First-principles data

[DFT (PBE)] NbNiSi (F-43m): cell volume V = 182.2 Å³, number of atoms in the cell = 12
[r²SCAN+D3(BJ)-ATM] tetragonal LuPt₃B (P4mm, #99): volume of the unit cell = 76.91 Å³, number of atoms in the cell = 5, volume per atom = 15.38 Å³
[DFT (PBEsol)] tetragonal TiPtAl₂ (P4/mmm, #123): unit cell volume (4 atoms) = 60.18 Å³
[HSE06+D3] orthorhombic Cs₂(NO₂)Cl (Pmc2₁, #26): volume of the unit cell (12 atoms) = 298.6 Å³
[HISS] tetragonal YTaPb (P4/nmm, #129): conventional cell volume (6 atoms) = 145.0 Å³
[r2SCAN meta-GGA] monoclinic Lu₂GeO₅ (C2/c, #15): volume of the unit cell (Z = 8) = 864.0 Å³
[DFT-LDA] triclinic C₁₄H₁₈Br₂At₂N₂ (P-1, #2): conventional cell volume (Z = 1) = 437.1 Å³, volume per atom = 11.50 Å³
[optB88-vdW] rhombohedral BaNiF₆ (R-3m, #166): cell volume (hexagonal axes, Z = 3) = 328.0 Å³
[r2SCAN meta-GGA] Hf2Zr3GaAl3 (P63/mcm): unit cell volume = 353.3 Å³, number of formula units Z = 2, volume per atom = 19.63 Å³
[DFT-LDA] triclinic SnSi₂GeO₈ (P1, #1) (remark: doubtful: it relaxed to a cell whose proportions differ from the given one's by over 8%): unit-cell volume (12 atoms) = 153.8 Å³
[r2SCAN meta-GGA] K2OsTaO6 (P63/mmc): unit-cell volume = 515.2 Å³, number of formula units Z = 4
[r2SCAN meta-GGA] tetragonal RhCo₃Ni₄Al₈ (P4/mmm, #123): unit cell volume (16 atoms) = 188.3 Å³
[r2SCAN meta-GGA] tetragonal TaW₅Pt₂ (P-4m2, #115): conventional cell volume (Z = 1) = 128.1 Å³
[r²SCAN+rVV10] tetragonal K₅Zr₈W₄₄Bi₈ (P4/mmm, #123): unit-cell volume = 1489 Å³, number of formula units Z = 1, volume per atom = 22.91 Å³
[ωB97X] tetragonal PbSe₂ (I4/mcm, #140): volume of the unit cell (12 atoms) = 340.8 Å³
[r2SCAN meta-GGA] monoclinic Ta₄Nb₄Cr₁₂Co₃Ni (C2/m, #12) (remark: doubtful): conventional cell volume = 648.1 Å³, number of formula units Z = 2
[DFT-LDA] monoclinic ScInGaAlN₄ (Pm, #6): conventional cell volume = 100.6 Å³, number of formula units Z = 1
[r²SCAN+rVV10] cubic CsBeVO₄ (F-43m, #216): cell volume = 455.8 Å³, number of formula units Z = 4
[rev-vdW-DF2] hexagonal LiErS₂ (P6₃/mmc, #194): unit cell volume = 163.3 Å³, number of atoms in the cell = 8
[r2SCAN meta-GGA] orthorhombic La₂Pt₄Zn₅ (Fmmm, #69): unit cell volume (Z = 4) = 838.2 Å³, volume per atom = 19.05 Å³
[MACE-MPA-0 (machine-learned potential)] trigonal Hf₂SnO₆ (P-3m1, #164): unit cell volume (9 atoms) = 98.77 Å³
[DFT (PBEsol)] tetragonal RbNa₂SbO₄ (I-42m, #121): unit cell volume (Z = 2) = 271.7 Å³
[PBEsol+U] trigonal RbMoTeO₆ (P312, #149): unit-cell volume = 152.6 Å³, number of formula units Z = 1
[r²SCAN+rVV10] triclinic Li₂GeSiO₅ (P1, #1): unit cell volume (Z = 1) = 106.6 Å³, volume per atom = 11.85 Å³
[r²SCAN+D4] YSbTe4 (P4mm): unit-cell volume = 181.9 Å³, number of formula units Z = 1
[r2SCAN meta-GGA] hexagonal Pt₅Cu (P-62m, #189): volume of the conventional unit cell (Z = 1) = 89.32 Å³, volume per atom = 14.89 Å³
[HSE06 hybrid DFT] tetragonal Zr₄Cu (I4/mmm, #139): unit-cell volume = 209.2 Å³, number of atoms in the cell = 10
[DFT (PBE)] ZnMnF4 (P4/mmm): volume of the conventional unit cell (Z = 1) = 68.55 Å³
[HSE06 hybrid DFT] orthorhombic Li₂MnO₂ (Immm, #71): unit-cell volume (Z = 2) = 97.80 Å³
[r2SCAN meta-GGA] L10 FePt (P4/mmm): conventional cell volume = 27.82 Å³, number of formula units Z = 1, volume per atom = 13.91 Å³
[AM05] tetragonal PbVO₂H (P4/mmm, #123) (remark: not the ground state; doubtful): volume of the conventional unit cell (Z = 1) = 56.68 Å³
[PET-OMat-S (machine-learned potential)] tetragonal Ti₅Mo₄Fe (P4/mmm, #123): conventional cell volume = 152.6 Å³, number of formula units Z = 1